Q: What does r²SCAN give for Zr6C3O2N (#12)?
A: The elastic tensor component C44 is 150 GPa, the elastic tensor component C55 is 150 GPa, the elastic tensor component C66 is 145 GPa, the elastic tensor component C15 is -20.4 GPa, the elastic tensor component C25 is 22.3 GPa and the elastic tensor component C35 is -1.3 GPa.

Task: estimate the r2SCAN+rVV10 with HSE06 band edges result for a v_Ge center in Hg2GeO4 (#70) (in equilibrium with the phases into which the crystal would decompose) (remark: further charges may be stable).
Answer: E_form at the VBM (q = +3) 1.79 eV, E_form at the VBM (q = +2) 2.62 eV, E_form at the VBM (q = +1) 3.42 eV, E_form at the VBM (q = 0) 4.75 eV, E_form at the VBM (q = -1) 6.71 eV and E_form at the VBM (q = -2) 8.85 eV